Calculated properties

Pt [P6<sub>3</sub>/mmc, #194] by DFT (LDA) -> cell volume V 59.02 Å³, number of atoms in the cell 4
Er<sub>2</sub>S<sub>3</sub>O<sub>12</sub> [Pbcn, #60] by DFT-HSE06 -> cell volume V 1091 Å³, number of atoms in the cell 68
NbTi<sub>5</sub> [P6/mmm, #191] by DFT-r2SCAN -> cell volume V 103.6 Å³, number of formula units Z 1
B1 RbBr by SevenNet-l3i5 (machine-learned potential) -> cell volume V 349.6 Å³, number of atoms in the cell 8, volume per atom 43.70 Å³
Nb2Si [I4/mcm] by DFT-r2SCAN -> cell volume V 195.6 Å³, number of formula units Z 4, volume per atom 16.30 Å³
Sr<sub>2</sub>TeH<sub>2</sub> [I4/mmm, #139] by MS2 -> cell volume V 225.8 Å³, number of atoms in the cell 10
Ag<sub>3</sub>Pd<sub>2</sub>Mg<sub>3</sub> [P-62m, #189] by PET-OMat-S (machine-learned potential) -> cell volume V (8 atoms) 141.4 Å³
GaZrSc<sub>2</sub>N [P4/mmm, #123] by r2SCAN+D3(BJ)-ATM -> cell volume V (5 atoms) 83.47 Å³, volume per atom 16.70 Å³
wolframite-type TaGaO<sub>4</sub> [P2/c, #13] by SevenNet-0+D3(BJ) (machine-learned potential) -> cell volume V 129.1 Å³, number of formula units Z 2
Bi<sub>3</sub>Sb<sub>2</sub>Se [P-3m1, #164] by DFT (LDA) -> cell volume V (Z = 1) 177.7 Å³
NiAs-type ScTe by DFT-PBEsol -> cell volume V 98.20 Å³, number of formula units Z 2
Co<sub>2</sub>TaB<sub>4</sub> [Immm, #71] by PET-OMat-S (machine-learned potential) -> cell volume V 119.1 Å³, number of atoms in the cell 14